Computed values

Compound, Symmetry, Case, lab value, Theory, Remark, Result
VW2Ir4Ga, Pmm2, -, -, r2SCAN, -, volume 14.5 Å³ per atom
LaMoN3, R-3c, no spin, -, r2SCAN, -, bulk modulus 225 GPa
Au3KNa2P2, #166, -, -, HSE06, -, theoretical band gap 0.77 eV
NaAgPb2F6, R3, -, -, r2SCAN, -, volume 16.0 Å³ per atom
In2Ni, I4/mcm, -, -, MACE-MPA-0 (machine-learned potential), -, bulk modulus 72 GPa
CsCl-type MgPd, -, -, -, r2SCAN, -, formation energy -0.72 eV per atom
TiRuIrAl, F-43m, -, -, LDA, doubtful: the gap is so narrow that the bands may be crossed or inverted, theoretical smallest direct gap 0.423 eV
KNa2P, #225, -, -, DD-RSH-CAM, -, theoretical excess of the least direct gap over the band gap by DD-RSH-CAM 0.00 eV
Rh2RuSc3Sn3, #189, element: Sn, -, "a learned potential, harmonic, on a structure that the potential relaxed and DFT didn't", -, "lowest optical phonon at Γ (negative if imaginary) by a learned potential 97 cm⁻¹; highest phonon at Γ without the LO shift by a learned potential 257 cm⁻¹; lowest phonon among the waves that double the cell (negative if imaginary) by a learned potential 63 cm⁻¹; most imaginary phonon (negative, or 0 if there is none) by a learned potential 0 cm⁻¹; top of the phonon spectrum by a learned potential 279 cm⁻¹; mean phonon frequency by a learned potential 164 cm⁻¹"
Cd2S4Si, #121, -, -, r2SCAN, -, density 3.65 g/cm³; cohesive energy 3.46 eV/atom
B1 BaSe, -, -, static permittivity = 10.7, PBEsol, -, static dielectric constant 13.7
CuS, #227, -, -, PBE, -, magnetic moment 0.00 μB per atom
HfN3Ti2, #164, -, -, r²SCAN+rVV10, -, density of states within about 0.4 eV of the Fermi level 0.359 states/eV per atom
rutile O2Sn, #136, "input structure in space group 58, Pnnm", band gap = 3.5 eV (approximate), HSE06, -, theoretical smallest direct gap 2.358 eV; energy relative to the rutile structure 0.000 meV/atom
brucite Mg(OH)2, P-3m1, -, -, HSE06, -, theoretical band gap 6.49 eV
As3IrSn3, #8, -, -, r²SCAN+rVV10, -, density 7.86 g/cm³; energy above competing phases 58 meV/atom; cohesive energy 4.10 eV/atom
Cr2Se6V3, #149, -, -, r2SCAN, -, formation energy -0.93 eV per atom
AsB3N4, #215, -, -, PET-OMat-S (machine-learned potential), -, volume 7.8 Å³ per atom
Al3Cu2SbTe4, #119, -, -, r2SCAN, -, magnetic moment 0.00 μB per atom
zincblende InP, #216, -, -, GFN1-xTB (tight binding), -, highest zone-centre vibration of the computed cell 330.4 cm⁻¹
CoISe, #59, -, -, r²SCAN+rVV10, -, theoretical band gap 0.00 eV
AgNCO, R3m, on the lattice of NaNCO, -, LDA, -, electron effective mass 0.63 electron masses
BN, P-6m2, "-4.5% biaxial strain in the (0001) plane, other dimensions held", -, non-SCC DFTB+LJ (tight binding), doubtful, electron effective mass 0.66 electron masses
cristobalite-type BO4P, -, -, -, HSE06@PBE, -, theoretical smallest direct gap 9.627 eV